At the r²SCAN+rVV10 level, C$_{5}$H$_{4}$O$_{2}$N$_{2}$ in P2$_{1}$ shows an electron mass (along b) of 4.5 m_e, an electron mass (at 11° from a) of 7.0 m_e and an electron mass (at 11° from the normal to the ab plane) of 24 m_e.
At the r²SCAN+rVV10 level, Na$_{3}$CeU$_{3}$Se$_{8}$ in R$\bar{3}$m shows a site moments (Ce) of 0.98 μB and a site moments (U) of 2.44 μB.
According to r2SCAN, PaPt$_{3}$ in P6$_{3}$/mmc has a net magnetic moment of 0.00 μB/atom.
At the r2SCAN level, vacancy-assisted diffusion of substitutional P on Si sites in titanium disilicide in Fddd (C54) shows a migration barrier (along [1 0 0]) of 0.90 eV, a top of the highest hop in which the guest moves of 0.34 eV, a upper bound on the migration barrier (within the (0 0 1) plane) of 1.04 eV and a upper bound on the migration barrier (in all three dimensions) of 1.05 eV.
At the r2SCAN level, Cu6TiGeS8 in F-43m shows a wavelength (dip in reflectance) of 600 nm and a reflectance (dip in reflectance) of 26 %.
At the HSE06 level, GeSb$_{4}$S$_{7}$ in P$\bar{3}$m1 ((0001) in-plane biaxial strain of +1.5%, no out-of-plane cell relaxation) shows a calculated smallest direct gap of 0.859 eV.
At the HSE06 level, YMg$_{2}$Cr$_{3}$S$_{8}$ in R$\bar{3}$m shows an electronic permittivity of 6.11, a refractive index of 2.47, a birefringence of 0.139, a reflectance below the gap of 0.180 and an electronic polarisability of 42.6 Å³ per formula unit.
At the r2SCAN level, substitutional Lu on the Y site (next to 2 Sb, 1 Sn and 3 Te) in Y$_{8}$SnSb$_{3}$Te$_{4}$ in R$\bar{3}$m (x_Lu = 12.5%) shows a density of states within about 0.4 eV of the Fermi level of 0.344 states/eV per atom.